Simulation summary

r2SCAN+rVV10 predicts that tetragonal BaNb₄O₆(001) on cubic BeS(110) has a d_min (film–substrate) of 2.72 Å and an interfacial dipole shift of -0.972 eV.

r2SCAN+rVV10 predicts that Na₂Mg₂BiAs (P4mm, #99) has a theoretical E_g^dir of 0.86 eV and a theoretical E_g (with SOC) of 0.45 eV.

r2SCAN+rVV10 predicts that Rb₃AgCu₂Cl₈ (P3̄m1, #164) has a volume per atom of 27 Å^3/atom.

DFT (r2SCAN) predicts that LaAuO₂ (P6₃/mmc, #194) has a La-projected ⟨ω_ph⟩ of 124 cm-1, an Au-projected ⟨ω_ph⟩ of 85 cm-1 and an O-projected ⟨ω_ph⟩ of 394 cm-1.

r2SCAN+U gives olivine MgCoSiO₄ a magnetic moment per atom of 0.0 Bohr magnetons per atom.

r2SCAN+rVV10 with HSE06 band edges predicts that a Zn antisite on the Te site (Zn_Te) in hexagonal ZnTe (P6₃mc, #186) has a (+2/+1) level relative to the valence band maximum of 0.64 eV, a (+2/+1) level's depth below the conduction band minimum of 1.71 eV, a (+1/0) level relative to the valence band maximum of 0.69 eV, a (+1/0) level's depth below the conduction band minimum of 1.66 eV, a (0/-1) level relative to the valence band maximum of 1.26 eV and a (0/-1) level's depth below the conduction band minimum of 1.09 eV.

DFT (r2SCAN) predicts that BiGeF7 (P21) has a per-atom electron population of the occupied Bi(6s) states of 1.9, an occupied Bi 6s band center relative to the valence band maximum of -6.68 eV, a per-atom electron population of the occupied Bi(6p) states of 0.9, an occupied Bi 6p band center relative to the valence band maximum of -4.03 eV, a per-atom electron population of the occupied Ge(4s) states of 0.5 and an occupied Ge 4s band center relative to the valence band maximum of -7.47 eV.

DFT (r2SCAN) gives AlB2-type ThAl₂ a mass per unit volume of 6.75 g/cm³, an atomization energy per atom of 4.88 eV atom⁻¹ and a DOS at E_F of 0.15 per eV per atom. When it is measured, the density is 6.84 g/cm³ (AlB2 type, powder, experimental density).